Computed values

r2SCAN predicts that Pd$_8$Au$_2$Ge (#12) has a lightness (L*) of 83, a CIE a* of 0.00, a colour coordinate b* of 5 and a CIELAB chroma of 5.
HSE06 gives karrooite (MgTi2O5) (Cmcm) a lattice thermal conductivity along the most conductive direction at room temperature from the Boltzmann transport equation with HSE06 of 10.81 W/(m K).
HSE06 gives V$_\text{Se}$ in K$_2$AgAs$_3$Se$_6$ (#14) (atomic position 4e: 0.09, 0.22, 0.06) (remark: further charges may be stable) a trap level E$_t$ − E$_v$ (+/2+) of 0.10 eV, a trap depth E$_c$ − E$_t$ (+/2+) of 2.03 eV, a trap level E$_t$ − E$_v$ (0/+) of 0.82 eV and a trap depth E$_c$ − E$_t$ (0/+) of 1.31 eV.
r²SCAN+rVV10 predicts that TeSe2 (R-3m) has a calculated lowest direct bandgap of 0.19 eV and a bandgap calculated with spin–orbit coupling (SOC) of 0.05 eV.
r²SCAN+rVV10 predicts that Ge$_2$SbS$_3$ (#11) (for T = 300 K) (remark: metallic, and in good metals electrons carry most of the heat; the lattice part leaves out scattering by electrons, so may be too high) has a κ$_{lat}$ of 2.3 W/(m K), an isotope-pure lattice thermal conductivity (LTC) of 2.3 W/(m K), a κ$_L$ at 100 nm grain size of 1.8 W/(m K), a lattice component of thermal diffusivity of 1.4 mm²/s, a volumetric heat capacity at constant volume of 1.64 MJ/(m³ K) and a heat-capacity-weighted relative anharmonic linewidth (% of phonon frequency) of 3.0.
r2SCAN gives V$_5$WMn$_4$ (#123) a ħω_p of 3.27 eV, a √⟨v_F²⟩ of 3.42 ×10⁵ m/s, a ρ$_0$ × λ of 19.1 ×10⁻¹⁶ Ω m², a minimum plasma energy ħω_p of 0.91 eV, a maximum plasma frequency of 3.96 eV and an electrical resistivity times electron mean free path (ρ·λ) for transport along the best axis of 13.2 ×10⁻¹⁶ Ω m².
r2SCAN gives NiTi$_2$Te$_4$ (#12) a MFA critical temperature T$_c$ of 193 K, a paramagnetic Curie temperature θ$_p$ of -220 K and an energy span of the magnon dispersion of 272 meV.
r2SCAN predicts that LiPoO$_2$Br (#11) has a formation energy relative to the convex hull of 0.0 meV per atom, a cohesive energy E$_c$ of 3.52 eV atom⁻¹, a theoretical density of 5.81 g/cc and a DFT+SOC formation energy of -1.250 eV atom⁻¹.
r2SCAN gives Nb2CoSi2 (Immm) an elastic stiffness C44 of 166 GPa, an elastic stiffness C55 of 112 GPa and an elastic stiffness C66 of 169 GPa.
a dielectric-dependent hybrid with spin–orbit coupling gives the junction between Sr$_{0.5}$Pb$_{0.5}$Ti$_{0.75}$Ge$_{0.25}$O$_3$ and YInO$_3$, coherently strained to (001)-oriented SrTiO$_3$ (remark: this method failed a lab check: barrier for electrons) an E$_c$(YInO$_3$) - E$_c$(Sr$_{0.5}$Pb$_{0.5}$Ti$_{0.75}$Ge$_{0.25}$O$_3$) of 1.481 eV.
LDA (VWN) gives black P (#64) a DOS near E$_F$ (about ±0.2 eV) of 0.037 states/eV per atom.
r2SCAN gives GeVAsO$_6$ (#149) a formation energy of -1.62 eV atom⁻¹.
r²SCAN with HSE06 band edges predicts that H$_\text{i}$ in layered perovskite BaLa$_2$In$_2$O$_7$ has a trap level E$_t$ − E$_v$ (-/+) of 2.75 eV and a trap depth E$_c$ − E$_t$ (-/+) of 1.34 eV.
HSE06 predicts that Tl$_2$PbMnO$_6$ (#146) has a calculated lowest direct bandgap of 1.57 eV and a bandgap calculated with spin–orbit coupling (SOC) of 1.42 eV.
r2SCAN predicts that Pd7Zn (I4/mmm) has a Pd 4d projected DOS at the Fermi level (states/eV per Pd atom) of 1.32 and a Zn 3d projected DOS at the Fermi level (states/eV per Zn atom) of 0.010.
r²SCAN+rVV10 gives Cs4USe5 (#79) a vibrational contribution to the free energy at 50 K of 15 meV per atom, a vibrational contribution to the free energy at 100 K of 5 meV per atom, a vibrational contribution to the free energy at 200 K of -30 meV per atom, a vibrational contribution to the free energy at 298 K of -77 meV per atom, a vibrational contribution to the free energy at 600 K of -264 meV per atom and a vibrational contribution to the free energy at 1000 K of -573 meV per atom.
r²SCAN with spin–orbit coupling predicts that Ca2FeRuB2 (P-4m2) has a local orbital moment on Fe for spin quantisation along the a axis of 0.049 Bohr magnetons and a local orbital moment on Ru for spin quantisation along the a axis of 0.015 Bohr magnetons.
BEEF-vdW predicts that HRhS$_2$ (#31) has a m$_e$* of 0.32 m0.
r2SCAN predicts that Hf$_3$CoCu$_2$Al$_3$ (#189) has a magnitude of the Co quadrupole coupling constant of 29.3 MHz, a highest Co NQR frequency of 6.28 MHz, a V$_{zz}$(Cu) of -4.18 ×10²¹ V/m², a η of the EFG at Cu of 0.00, a magnitude of the Cu quadrupole coupling constant of 22.2 MHz and a highest Cu NQR frequency of 11.1 MHz.
r2SCAN predicts that YIn$_2$F$_4$ (#139) has a 400–700 nm absorption cross section per volume of a sphere in water in the small-particle limit of 91 μm²/μm³ and a 700–1350 nm absorption cross section per volume of a sphere in water in the small-particle limit of 2.5 μm²/μm³.
HSE06 predicts that C$_{11}$H$_{10}$O$_2$ (#2) has a calculated lowest direct bandgap of 3.53 eV and a bandgap calculated with spin–orbit coupling (SOC) of 3.51 eV.
r²SCAN+rVV10 gives Cr$_2$Se$_3$S (#156) a shear modulus of 20.8 GPa, a Young modulus of 53.0 GPa, a transverse contraction ratio of 0.27, a theoretical density of 5.30 g/cc, a bulk modulus of 30.3 GPa and a universal anisotropy index A^U of 5.3.
r²SCAN with spin–orbit coupling gives electrons in CaCuSb (P63/mmc) (remark: The undoped crystal's own electrons and holes change the coefficient by 10 μV/K or more up to 10²⁰ per cm³ at 300 K, up to 10²¹ at 600 K and up to 10²¹ at 900 K, and the second set's often at heavier doping and lower temperature too. Those values hang on the overlap, and on giving electrons and holes the same relaxation time. r2SCAN can close a real gap. HSE06 gives these bands a gap of 0.11 eV) a Seebeck coefficient S at room temperature and doping concentration 1e+18 cm⁻³ of -45 μV K⁻¹, a Seebeck coefficient S at room temperature and doping concentration 1e+19 cm⁻³ of -61 μV K⁻¹, a Seebeck coefficient S at room temperature and doping concentration 1e+20 cm⁻³ of -129 μV K⁻¹ and a Seebeck coefficient S at room temperature and doping concentration 1e+21 cm⁻³ of -87 μV K⁻¹.
optB88-vdW gives Au3Mg4 (Fmmm) a calculated bandgap energy of 0.00 eV.
vdW-DF3-opt2 predicts that Pt3Pd2Cu (P-3m1) (at 6 GPa) has a volume of 14.2 Å³ per atom.
r²SCAN+rVV10 gives amorphous Si-Ta-Zr-O (cation ratio Si:Ta:Zr = 44:32:24) (remark: a learned potential made the glass; this method failed its lab check; its conductivities tend to be low) a thermal conductivity (Allen-Feldman, 100 K) of 0.345 W/(m K), a thermal conductivity (Allen-Feldman, 150 K) of 0.462 W/(m K), a thermal conductivity (Allen-Feldman, 200 K) of 0.544 W/(m K), a thermal conductivity (Allen-Feldman, 250 K) of 0.605 W/(m K), a thermal conductivity (Allen-Feldman, 400 K) of 0.715 W/(m K) and a thermal conductivity (Allen-Feldman, 500 K) of 0.755 W/(m K).
r2SCAN gives SrMgBiH (P4/nmm) an energy separation between the two highest valence bands of 0.11 eV.
r²SCAN+rVV10 gives K$_3$AgNp$_2$Se$_6$ (#12) an average Bader volume per K atom of 21.3 Å^3, an average Bader volume per Ag atom of 21.6 Å^3, an average Bader volume per Np atom of 20.4 Å^3 and an average Bader volume per Se atom of 36.1 Å^3.
r2SCAN predicts that ZrNF (P21/c) has a formation energy relative to the convex hull of 0.0 meV per atom, a cohesive energy E$_c$ of 6.62 eV atom⁻¹ and a theoretical density of 5.43 g/cc.
HSE06 gives HgZn3SeTe2S (Pm) a theoretical density of 6.000 g/cc, an average nearest-neighbor distance of 2.495 Å, a cell parameter a of 5.923 Å, a b of 4.199 Å, a unit cell dimension c of 8.490 Å and a β (conventional cell) of 90.33 deg.
PBEsol+D3 predicts that AuSnSb (#216) has a lowest optical-branch frequency at the BZ center (negative for an imaginary mode) of 98.25 cm⁻¹.
PBEsol predicts that Co2AlSi (Fm-3m) (+1.6% biaxial strain in the (110) plane) has a lowest optical-branch frequency at the BZ center (negative for an imaginary mode) of 217.6 cm⁻¹.